Computed values

DFT-r2SCAN predicts that Sn2FeY6 in P-62m has a sizes of spin moments (with spin-orbit coupling, Y) of 0.28 μB, a sizes of spin moments (with spin-orbit coupling, Fe) of 2.93 μB and a net spin moment (with spin-orbit coupling) of 1.07 μB per formula unit. r2SCAN+rVV10 gives C8H24AuIP2 in Cmcm a mean Bader charge (Au) of 0.21 e, a mean Bader charge (C) of -0.58 e, a mean Bader charge (P) of 1.98 e, a mean Bader charge (H) of 0.05 e and a mean Bader charge (I) of -0.73 e. DFT-HSE06 predicts that Ac2TbRb3Se6 in C2/m (remark: 4f levels left out) has a theoretical band gap of 3.11 eV. DFT-r2SCAN gives the (10-11) surface of Zr2Nb4Mn7 in R-3m a work function of 3.96 eV. r2SCAN+rVV10 with HSE06 band edges gives Mg incorporated on the In sublattice (Mg_{In}) in ordered AgIn0.5Ga0.5Te2 in I-4 (in the growth limit that most favours this defect) a formation energy with Fermi level in mid gap of 0.18 eV. PBEsol+SOC gives Hf3B4 in Immm a resistivity at 300 K of 17.0 μΩ cm. r2SCAN+rVV10 predicts that PuCCl in C2/m has a states at the Fermi level of 0.18 per eV per atom. DFT-r2SCAN predicts that La3Si2O8Cl in C2/c (at a temperature of 300 K) has a median free path (heat carriers) of 8.9 nm, a median speed (heat carriers) of 2.4 km/s and a median lifetime (heat carriers) of 3.5 ps. DFT (LDA) predicts that ReV in R-3m has a density of states within about 0.2 eV of the Fermi level of 0.903 states/eV per atom and a mean Fermi velocity of 5.105 10⁵ m/s. r2SCAN+DMFT at 600 K gives Sc2Mn2Ba3Si2O5 in I4/mmm (double counting: following, bands: r2scan, kelvin: 600) a magnetic ions' share of the states at the poorer edge of the gap by DMFT, taken as 0 if there is no gap or a wide band sets it of 0.00 %. r2SCAN+rVV10 gives RuY6Br10 in P-1 a theoretical least direct gap of 0.34 eV. PBEsol+DMFT gives τ-AlMn in P4/mmm (uniaxial [100] strain of +1%, laterally clamped) a largest lasting moment of a d shell in the paramagnet of 2.556 μB and a largest instantaneous moment of a d shell of 2.962 μB. DFT-r2SCAN gives Ga2ZnMg6 in Immm a reflectance (450 nm) of 71 %, a reflectance (550 nm) of 53 %, a reflectance (633 nm) of 21 % and a reflectance (650 nm) of 24 %. DFT-r2SCAN predicts that PtPd2Mg3Y3 in P-62m has a field gradient's asymmetry (Y) of 0.47, a field gradient Vzz (Mg) of 0.86 ×10²¹ V/m², a field gradient's asymmetry (Mg) of 0.07, a quadrupole coupling size (Mg) of 4.14 MHz and a highest NQR line (Mg) of 1.24 MHz. DFT-r2SCAN gives ordered ZnSe0.2S0.8 in I-4m2 (at a temperature of 600 K) a frequency below which heat is carried (50%) of 44 cm-1 and a frequency below which heat is carried (90%) of 97 cm-1. DFT-r2SCAN predicts that Co2Mn3S8 in C2/m has a bulk modulus of 56 GPa. DFT-r2SCAN gives Ag6MgSb in P4/mmm an electrons per atom (filled shells, Ag 4d) of 9.9, a band centre from the Fermi level (filled shells, Ag 4d) of -5.01 eV, an electrons per atom (filled shells, Sb 5s) of 1.8, a band centre from the Fermi level (filled shells, Sb 5s) of -9.44 eV, an electrons per atom (filled shells, Sb 5p) of 4.0 and a band centre from the Fermi level (filled shells, Sb 5p) of -3.51 eV. DFT-HSE06 predicts that Cr7Rb3O12 in C2/m has a theoretical least direct gap of 3.62 eV. DFT-r2SCAN predicts that Rh2Ti4S9 in P-3c1 has a plasma frequency of 1.27 eV, a rms Fermi velocity of 1.66 ×10⁵ m/s, a resistivity times mean free path of 54.2 ×10⁻¹⁶ Ω m², a lowest plasma frequency of 0.85 eV, a highest plasma frequency of 1.85 eV and a resistivity times mean free path along best axis of 27.3 ×10⁻¹⁶ Ω m². PET-OMat-S (machine-learned potential) gives Al2CoY in Cmcm an energy of formation of -0.54 eV per atom. DFT-HSE06 gives Sn3TeSe8 in R-3m a theoretical least direct gap of 1.19 eV, a theoretical band gap with spin-orbit coupling of 0.30 eV and a theoretical least direct gap with spin-orbit coupling of 1.08 eV. r2SCAN+rVV10 predicts that cubic ScAs(100) with a tetragonal TaAs(001) overlayer has a shortest distance across of 2.51 Å. DFT-r2SCAN gives TiTaGeC in P63mc (remark: metallic, and in good metals electrons carry most of the heat) a bulk over shear modulus of 2.25, a longitudinal sound speed of 5.67 km/s, a transverse sound speed of 3.00 km/s, a mean sound speed of 3.35 km/s, a Debye temperature of 417 K and a minimum lattice thermal conductivity of 1.1 W/(m K). DFT-r2SCAN predicts that AlAu8Cu2 in C2/m has an electrons per atom (filled shells, Cu 3d) of 9.8, a band centre from the Fermi level (filled shells, Cu 3d) of -2.38 eV, an electrons per atom (filled shells, Au 5d) of 9.7, a band centre from the Fermi level (filled shells, Au 5d) of -4.70 eV, an electrons per atom (filled shells, Al 3p) of 2.4 and a band centre from the Fermi level (filled shells, Al 3p) of -4.64 eV. As measured, Mg3V2O8 (Cmce) has an optical gap of 3.85 eV (fundamental absorption boundary, optical absorption). GW (G0W0 from r2SCAN) predicts that Mg3V2O8 in Cmce has a theoretical band gap of 5.87 eV. DFT-PBEsol gives ZnCr4Mo in F-43m a volume of 12.4 Å³ per atom. DFT-r2SCAN gives InZrHfMg in Pmma (SL with (m, n) = (1, 1)) an energy of formation of -0.17 eV per atom. r2SCAN and r2SCAN+rVV10 predicts that ordered AgIn0.5Ga0.5TeSe in C2 has a highest polar longitudinal frequency of 241 cm-1. r2SCAN+rVV10 gives tetragonal ScVO4(101) with a tetragonal CuInSe2(103) overlayer a work of separation of 0.69 J/m², a shortest distance across of 2.00 Å and an interface dipole of 1.51 eV. DFT-r2SCAN predicts that BaMgIn2Al in I-4m2 has a plasma frequency of 3.92 eV, a rms Fermi velocity of 7.17 ×10⁵ m/s, a resistivity times mean free path of 24.4 ×10⁻¹⁶ Ω m², a lowest plasma frequency of 2.57 eV, a highest plasma frequency of 4.45 eV and a resistivity times mean free path along best axis of 19.5 ×10⁻¹⁶ Ω m². SevenNet-l3i5 (machine-learned potential) predicts that Ir3Nb in Pm-3m ((001) plane strained biaxially by +2.25%) has an energy relative to the unstrained cell of 15.95 meV/atom and a mean in-plane stress, positive in tension of 7.066 GPa. r2SCAN+SOC gives holes in VTaO5 in P4/n a Seebeck coefficient at 300 K (doping 1e+18 per cm³) of 742 μV/K, a Seebeck coefficient at 300 K (doping 1e+19 per cm³) of 544 μV/K, a Seebeck coefficient at 300 K (doping 1e+20 per cm³) of 346 μV/K and a Seebeck coefficient at 300 K (doping 1e+21 per cm³) of 151 μV/K.